Calculated properties

TiSi₂/Si(111) interface, with interfacial Er by r2SCAN -> interface energy 0.95 J/m2
GdSi2 on AlAs(001) by r2SCAN -> interface energy -0.18 J/m2
Re₂P/4H-SiC(0001) interface by r2SCAN -> interface energy 1.73 J/m2
CaMg₂/diamond(111) interface by r2SCAN -> interface energy 2.94 J/m2
Nb/α-Ga₂O₃(0001) interface by r2SCAN -> interface energy -0.88 J/m2
ScSe/H-terminated diamond(111) interface by r2SCAN -> interface energy -1.29 J/m2
TiAl/InAs(100) interface by r2SCAN -> interface energy 0.315 J/m2
Gd₃Si₅/Si(111) interface, with interfacial Sb by r2SCAN -> interface energy 0.44 J/m2
Co₂Si/AlGaSb₂(110) interface by r2SCAN -> interface energy 1.19 J/m2
Rh₂Si/Si(111) interface, with interfacial Bi by r2SCAN -> interface energy 0.48 J/m2
NbRh/InAlP₂(001) interface by r2SCAN -> interface energy 0.09 J/m2
Ti₂N/GaN(0001) interface by r2SCAN -> interface energy 0.38 J/m2
Ni₃Si/Si(100) interface, with interfacial Bi by r2SCAN -> interface energy 1.04 J/m2
ZrZn on InAlAs2(110) by r2SCAN -> interface energy 0.10 J/m2
Er₃Si₅/InAs(100) interface by r2SCAN -> interface energy 0.16 J/m2
Lu3Si5 on Cd2SeTe(001) by r2SCAN -> interface energy -0.39 J/m2
TiN/CdSe(101̄0) interface by r2SCAN -> interface energy 1.40 J/m2
ZrNi/3C-SiC(100) interface by r2SCAN -> interface energy 1.54 J/m2
MoP/4H-SiC(0001̄) interface by r2SCAN -> interface energy 1.39 J/m2
Mo₃Si/Si(100) interface, with interfacial W by r2SCAN -> interface energy 1.52 J/m2
Ti₃SiC₂/In₂AsP(001) interface by r2SCAN -> interface energy -0.786 J/m2
YSn₃/diamond(111) interface by r2SCAN -> interface energy 2.72 J/m2
Nb/diamond(110) interface by r2SCAN -> interface energy 2.97 J/m2
RuO₂/Ge(100) interface by r2SCAN -> interface energy -1.10 J/m2
NbPd₃/AlSb(110) interface by r2SCAN -> interface energy -0.34 J/m2
LaSe on Si(111) by r2SCAN -> interface energy 0.76 J/m2
Mo on GaN(10-10) by r2SCAN -> interface energy 2.04 J/m2
Ta₂Ni/GaN(0001̄) interface by r2SCAN -> interface energy 1.08 J/m2
Er3Si5 on AlGaSb2(001) by r2SCAN -> interface energy 0.363 J/m2
Zr₃Ir/Ge(100) interface by r2SCAN -> interface energy -0.38 J/m2
Sc₃In/GaN(101̄0) interface by r2SCAN -> interface energy -3.26 J/m2
Tb/3C-SiC(100) interface by r2SCAN -> interface energy 0.71 J/m2